Q: What does r²SCAN+rVV10 give for KCaPSe4 [P2_1/m]?
A: The mean Bader charge (K) is 0.84 e, the mean Bader charge (Ca) is 1.52 e, the mean Bader charge (P) is 0.55 e and the mean Bader charge (Se) is -0.73 e.

Task: estimate the r²SCAN result for Zr2MoRh [Fm-3m].
Answer: energy of formation -0.45 eV/atom

Q: What does SevenNet-l3i5 (machine-learned potential) give for WMoPt2 [P4/mmm]?
A: The bulk modulus is 293 GPa.

Q: What does r²SCAN give for La3Cu3Al [Cmcm]?
A: The resistivity times mean free path along worst axis is 24.7 ×10⁻¹⁶ Ω m².

Task: estimate the r²SCAN+rVV10 result for CaIrSn [P4/nmm].
Answer: permittivity at 633 nm (ε1) 1.8 and permittivity at 633 nm (ε2) 17

Task: estimate the HSE06 result for an Ir_{Si} center in Si2CN4 [Aea2] (25% Ir doping).
Answer: calculated widest gap near the Fermi level 2.007 eV, calculated gap between filled and empty levels 1.248 eV, net spin moment of the cell 1 μB and largest spin moment on one atom 0.432 μB

Task: estimate the r²SCAN result for ZrTi4In [Cmmm].
Answer: shear modulus 40.8 GPa, Young's modulus 108 GPa, Poisson ratio 0.32, density 5.80 g/cm³, hydrostatic bulk modulus 100 GPa and universal anisotropy index 3.4

Q: What does SevenNet-0 (machine-learned potential) give for Au2In [I4/mcm]?
A: The bulk modulus is 80 GPa.

Q: What does r²SCAN+rVV10 with HSE06 band edges give for a V_{Ag} center in AgCuCdSnSe4 [I-4] (at the defect's most favorable μ limit)?
A: The formation energy with Fermi level at valence band top (charge 0) is 0.69 eV and the formation energy with Fermi level at valence band top (charge -1) is 0.72 eV.

Q: What does DD-RSH-CAM give for interstitial Cd in CdCN2 [R-3m] (remark: further charges may be stable)?
A: The transition level above valence band (+2/0) is 1.80 eV and the transition level below conduction band (+2/0) is 2.78 eV.

Task: estimate the r²SCAN result for Cr2C [Pnnm].
Answer: log moment slope with log volume 2.48 and hydrostatic bulk modulus 124 GPa

Q: What does r²SCAN give for MnZn5 [Cmmm]?
A: The states at the Fermi level is 0.30 per eV per atom.

Task: estimate the r²SCAN+SOC result for p-type transport in AgCSO3F3 [R-3].
Answer: Seebeck coefficient at 900 K (doping 1e+18 per cm³) 762 μV/K, Seebeck coefficient at 900 K (doping 1e+19 per cm³) 564 μV/K, Seebeck coefficient at 900 K (doping 1e+20 per cm³) 365 μV/K and Seebeck coefficient at 900 K (doping 1e+21 per cm³) 163 μV/K

Task: estimate the r²SCAN+rVV10 result for K4Cu2SbAs [Amm2].
Answer: highest phonon frequency 286 cm-1, highest longitudinal phonon frequency at gamma 286 cm-1, mean phonon frequency 113 cm-1, Debye temperature of the mean phonon frequency 216 K, widest phonon gap 71 cm-1 and zero point energy 20.9 meV/atom

Task: estimate the r²SCAN with HSE06 band edges result for a V_{La} center in La2GaN3 [C2/c] (site (0.24, 0.21, 0.85), multiplicity 8, Wyckoff letter f).
Answer: unpaired electrons (charge 0) 1, unpaired electrons (charge -1) 0.00 and unpaired electrons (charge -3) 0.00

Task: estimate the r²SCAN+rVV10 result for TlLuGeTe3 [P2_1/m].
Answer: field gradient Vzz (Ge) -4.61 ×10²¹ V/m², field gradient's asymmetry (Ge) 0.55, quadrupole coupling size (Ge) 21.8 MHz and highest NQR line (Ge) 3.55 MHz

Q: What does r²SCAN+rVV10 give for Fr2DyAgCl6 [Fm-3m]?
A: The electrons per atom (filled shells, Ag 4d) is 9.9, the band centre from the valence band top (filled shells, Ag 4d) is -1.46 eV, the electrons per atom (filled shells, Dy 5d) is 1.7, the electrons per atom (filled shells, Cl 3p) is 5.6 and the band centre from the valence band top (filled shells, Cl 3p) is -2.21 eV.

Task: estimate the r²SCAN+rVV10 result for Cs5Br2Cl3 [C2/m].
Answer: nearest neighbours (Cs–Cl) 3.31 Å and nearest neighbours (Cs–Br) 3.70 Å

Task: estimate the HSE06 result for TaNb2O6 [P42/mnm].
Answer: calculated band gap 0.43 eV

Q: What does r²SCAN give for Ti10Ge3As3 [P-62m]?
A: The permittivity at 633 nm (ε1) is 0.94 and the permittivity at 633 nm (ε2) is 16.

Q: What does r²SCAN and r²SCAN+rVV10 give for HfSeS [P3m1]?
A: The electronic permittivity is 8.64, the ionic permittivity is 19.2, the refractive index is 2.94, the birefringence is 0.931, the reflectance below the gap is 0.242 and the electronic polarisability is 12.2 Å³ per formula unit.
Measurements on HfSeS (CdI2 type, P-3m1) find an electronic permittivity of 9.8 (in the basal plane, 298 K, infrared reflectance).

Q: What does r²SCAN+rVV10 give for LaFe [R-3m]?
A: The density is 6.64 g/cm³.

Task: estimate the r²SCAN result for Nb2VFe [P4/mmm].
Answer: resistivity times mean free path along worst axis 8.76 ×10⁻¹⁶ Ω m²

Task: estimate the optPBE-vdW result for Au2SnBi [Cm] (remark: doubtful: it includes the strain energy of another functional's geometry).
Answer: energy relative to the Pmmn order 3.775 meV/atom